rhombohedral Hf3MnFe8 in #160 / DFT-r2SCAN / net moment per formula unit 19.05 μB
monoclinic LiCuAsP3 in #4 / r2SCAN+rVV10 / net moment per formula unit 0.00 μB